r²SCAN+rVV10 run on NbO₂Cl in P2₁/m finished: sliding energy barrier = 3.47 meV Å⁻², interlayer sliding barrier (at the harder gap if there are two) = 3.47 meV Å⁻²
r²SCAN+D4 run on BSe in R3m finished: sliding energy barrier = 0.85 meV Å⁻², interlayer sliding barrier (at the harder gap if there are two) = 0.85 meV Å⁻²